Task: estimate the r²SCAN result for scheelite-type hafnium germanate (sheared by +6.75% between the [110] and [001] axes).
Answer: energy relative to the unstrained cell 11.98 meV/atom and shear stress 5.301 GPa

Q: What does r²SCAN give for trigonal Pr2O2CN2 [P-3m1]?
A: The rms displacement at 298 K (N, c) is 0.083 Å and the rms displacement at 298 K (N, perpendicular to c) is 0.117 Å.

Task: estimate the r²SCAN result for cubic SnNi4Zr [F-43m].
Answer: computed band gap 0.00 eV

Q: What does r²SCAN give for monoclinic Bi2PtMg8 [C2/m]?
A: The mean interband ε2 from 800 to 2500 nm is 33.